Calculated properties

SrMgSb2 in P4/nmm
functional: r²SCAN+rVV10
DOS at the Fermi level: 0.18 per eV per atom

O6 Ru1 Sr2 Ta1 in Fm-3m
functional: r²SCAN
Pugh ratio (K/G): 2.44
longitudinal elastic wave velocity (v_l): 6.39 km s⁻¹
transverse sound velocity: 3.29 km s⁻¹
mean acoustic wave velocity: 3.69 km s⁻¹
θ_Debye: 471 K
κ_min: 1.3 W/mK

hexagonal Hf2S (0001)/cubic Y2O3 (110)
functional: r²SCAN+rVV10
shortest interfacial contact distance: 2.03 Å
interface dipole Δ: 3.16 eV

Na2 Pb2 S3 in C2/m
functional: GGA-PBEsol
cell volume per atom: 28.3 Å3/atom

Cu1 Ta5 in C2/m
functional: r²SCAN
44 component of the elastic stiffness tensor in Voigt notation: 81.0 GPa
55 component of the elastic stiffness tensor in Voigt notation: 65.8 GPa
66 component of the elastic stiffness tensor in Voigt notation: 76.7 GPa
15 component of the elastic stiffness tensor in Voigt notation: -10.5 GPa
25 component of the elastic stiffness tensor in Voigt notation: 6.2 GPa
35 component of the elastic stiffness tensor in Voigt notation: 11.7 GPa

Ca2BN2H in Pnma, at 600 K
functional: r²SCAN
a-axis κ_ph within one 100 nm crystallite: 1.5 W/mK
b-axis κ_ph within one 100 nm crystallite: 3.1 W/mK
lattice thermal conductivity along the c axis within a single 100 nm grain: 1.3 W/mK

Ag1 Se2 Tb1 in I4_1md
functional: HSE
intrinsic thermopower at 900 K with a scattering rate proportional to the density of states: -736 uV/K

SrLa3Te4 in Cmmm
functional: GGA-PBEsol
enthalpy of formation: -1.61 eV per atom

ordered Cs1.5Rb0.5WS4 in P-3m1
functional: r²SCAN+rVV10
m_e*: 1.60 m0

Ba3PbTe4 in Pmmm
functional: r²SCAN+rVV10
K_0: 35 GPa

Ba2 I1 K1 O6 in Fm-3m
functional: r²SCAN
cell volume per atom: 16.1 Å3/atom

Au2CuIn in I-4m2
functional: r²SCAN
interband part of Im ε(ω) at a photon energy of 3 eV: 7.5
interband part of Im ε(ω) at a photon energy of 5 eV: 4.4

Nb2 Ta1 Ti5 in Cm
functional: r²SCAN
Re ε_r at 633 nm wavelength: -1.0
optical dielectric constant (imaginary part, 633 nm): 19

Cd1 Cu2 S1 Se3 Sn1 in Cm
functional: r²SCAN
cell volume per atom: 23.7 Å3/atom

ordered Mg0.2Hg0.4Zn0.4Te in R3m
functional: PET-OMat-S (machine-learned potential)
lowest optical-branch frequency at the BZ center (negative for an imaginary mode): 18.12 1/cm
lattice thermal conductivity (κ_xx + κ_yy + κ_zz)/3 at room temperature: 1.503 W/mK
phonon thermal conductivity κ_ph in the plane normal to c at room temperature: 1.782 W/mK
lattice thermal conductivity in the c direction at room temperature: 0.946 W/mK
isotopically pure lattice thermal conductivity κ_pure at room temperature, averaged over x, y and z: 1.518 W/mK

Ga2 Ni1 Rh1 in P4/mmm
functional: r²SCAN
interband part of Im ε(ω) at a photon energy of 3 eV: 12
interband part of Im ε(ω) at a photon energy of 5 eV: 7.1

Ir2 La1 Sc1 Zr1 in I-4m2
functional: r²SCAN
theoretical density: 9.76 g/cc

HfMn4Pt15 in P4/mmm
functional: r²SCAN
mean Hf Bader volume: 11.1 Å³
mean Mn Bader volume: 9.6 Å³
mean Pt Bader volume: 16.9 Å³

Ni2 O9 Pu1 Sr3 in P-3m1
functional: r²SCAN+U
cell volume per atom: 12.7 Å3/atom

(100) Mg3 Ru1 surface in I4/mmm, thickness t = 4.1 Å
functional: r²SCAN
average nearest-neighbor distance ⟨d_NN⟩: 2.677 Å
slab thickness d between the centres of the outermost atoms: 4.126 Å
shortest interatomic distance d_min: 2.579 Å

Zr4GaP in P4/mcc
functional: r²SCAN
⟨ε_2^inter⟩ (800–2500 nm): 38

C1 N6 O1 in Pnma
functional: rev-vdW-DF2
calculated minimum direct band gap: 3.515 eV

Mg1 Y2 Zr1 in P4/mmm
functional: r²SCAN
11 component of the elastic stiffness tensor in Voigt notation: 84.1 GPa
12 component of the elastic stiffness tensor in Voigt notation: 15.3 GPa
13 component of the elastic stiffness tensor in Voigt notation: 39.6 GPa
33 component of the elastic stiffness tensor in Voigt notation: 65.7 GPa
44 component of the elastic stiffness tensor in Voigt notation: 44.5 GPa
66 component of the elastic stiffness tensor in Voigt notation: 21.2 GPa

Ba4Sr4Mg in I4/m
functional: r²SCAN
number of 5p electrons per barium atom in filled states: 6.0
occupied Ba 5p band center relative to the Fermi level: -14.65 eV